DFT results

RPBE run on Pd3ZnIn2 (P-3m1), compare: mixture finished: RPBE band gap = 0.00 eV
RPBE run on LaAg2In (Fm-3m), compare: mixture finished: RPBE band gap = 0.00 eV